When Sr2GaSnS5 [Cmc2_1, orthorhombic] is calculated with r2SCAN meta-GGA, the shear modulus G is 20.4 GPa, the tensile modulus is 53.4 GPa, the Poisson's ratio is 0.31, the crystallographic density D_x is 4.06 g/cc, the K is 46.9 GPa and the A_U is 1.6.
When Ba3Fe2SnO9 [P-3m1] is calculated with r2SCAN+U, the shear modulus G is 90.5 GPa, the tensile modulus is 224 GPa, the Poisson's ratio is 0.24, the crystallographic density D_x is 6.69 g/cc, the K is 144 GPa and the A_U is 0.19.
We ran DFT (PBEsol) on Zr8CoNi5Pd3Pb8 [R3m, rhombohedral] and found that its shear modulus G is 57 GPa and its tensile modulus is 149 GPa.
We ran r2SCAN+D4 on thorium(IV) sulfide [P-3m1, trigonal] and found that its shear modulus G is 14 GPa and its tensile modulus is 35 GPa.
We ran r2SCAN meta-GGA on TaNbNiP [P2_1/m, monoclinic] and found that its shear modulus G is 124 GPa, its tensile modulus is 316 GPa, its Poisson's ratio is 0.28, its crystallographic density D_x is 10.5 g/cc, its K is 236 GPa and its A_U is 0.23.
When Sc2ZrZn [P4/mmm, tetragonal] is calculated with r2SCAN meta-GGA, the shear modulus G is 43.7 GPa, the tensile modulus is 110 GPa, the Poisson's ratio is 0.26, the crystallographic density D_x is 4.83 g/cc, the K is 74.8 GPa and the A_U is 0.59.
When Zr2CoNi6 [C2/m, monoclinic] is calculated with r2SCAN meta-GGA, the shear modulus G is 76 GPa and the tensile modulus is 200 GPa.
We ran r2SCAN+rVV10 on BiSc3Te2 [C2/m, monoclinic] and found that its shear modulus G is 37 GPa and its tensile modulus is 93 GPa.